Simulation summary

## IrNi3Si2 [P-3m1]
PBE results
volume of the conventional unit cell: 70.02 Å³
number of atoms in the cell: 6

## In3AlP4 [Pmm2]
PET-OMAD-S (machine-learned potential) results
volume of the conventional unit cell: 192.3 Å³
number of atoms in the cell: 8

## In9Al3O2 [P-3m1]
PET-OMat-S (machine-learned potential) results
volume of the conventional unit cell (14 atoms): 321.2 Å³

## NiCoSi4 [R-3m, #166]
PET-MAD-S 1.6 (machine-learned potential) results
volume of the conventional unit cell (hexagonal axes): 455.2 Å³
number of atoms in the cell: 36

## AlTiBr6 [R-3, #148]
r2SCAN results
volume of the conventional unit cell (hexagonal axes, 24 atoms): 625.4 Å³

## Zr2Ni2In [P4/mbm]
r2SCAN results
volume of the conventional unit cell (10 atoms): 171.2 Å³
volume per atom: 17.12 Å³

## Al4InP3As2 [R3m, #160]
PBE results
volume of the conventional unit cell (hexagonal axes): 689.0 Å³
number of atoms in the cell: 30

## ScYN2 [R-3m, #166]
PET-OMat-S (machine-learned potential) results
volume of the conventional unit cell (hexagonal axes, Z = 3): 157.5 Å³

## β-HgCu2I4
PBE results
volume of the conventional unit cell (Z = 2): 494.2 Å³
volume per atom: 35.30 Å³

## In2AgMg2Li [Pmma, #51]
r2SCAN results
volume of the conventional unit cell (Z = 2): 240.4 Å³

## Ni2AgF6 [P-1, #2]
r²SCAN+U results
volume of the conventional unit cell (Z = 3): 341.6 Å³

## Si2GeSn [R3m, #160]
LDA results
volume of the conventional unit cell (hexagonal axes, 12 atoms): 287.1 Å³

## InNi4U [F-43m, #216]
PET-OMat-S (machine-learned potential) results
volume of the conventional unit cell: 344.7 Å³
number of formula units Z: 4
volume per atom: 14.36 Å³

## Au3Rh2Y3 [P-62m, #189]
PBEsol results
volume of the conventional unit cell: 160.6 Å³
number of formula units Z: 1

## Pb2Sb2O4BrCl [Amm2, #38]
LDA results
volume of the conventional unit cell: 365.9 Å³
number of formula units Z: 2

## Ti13Ba2O22 [Cmce, #64]
PBEsol results
volume of the conventional unit cell: 1606 Å³
number of formula units Z: 4
volume per atom: 10.85 Å³

## Al3CuAg2Mo2 [P4mm, #99]
PBEsol results
volume of the conventional unit cell (8 atoms): 119.6 Å³
volume per atom: 14.95 Å³

## Ga4PAsSb2 [Pmm2]
PET-OMat-S (machine-learned potential) results
volume of the conventional unit cell: 208.0 Å³
number of formula units Z: 1

## Ga2B2AsSb3 [R3m, #160]
LDA results
volume of the conventional unit cell (hexagonal axes, 24 atoms): 505.8 Å³

## Sc2SrB2O7 [R32, #155]
MACE-MPA-0+D3(BJ) (machine-learned potential) results
volume of the conventional unit cell (hexagonal axes, Z = 3): 600.9 Å³

## CuNaF2 [P4/mmm, #123]
optB88-vdW results
volume of the conventional unit cell (Z = 1): 49.21 Å³

## Nb8Pt [Fmmm]
r2SCAN results
volume of the conventional unit cell: 632.8 Å³
number of atoms in the cell: 36
volume per atom: 17.58 Å³

## Nb2Zr3O10 [C2/m, #12]
PBEsol results
volume of the conventional unit cell (Z = 2): 316.1 Å³

## NbScCa2O6 [Pmm2, #25]
rSCAN results
volume of the conventional unit cell (10 atoms): 131.9 Å³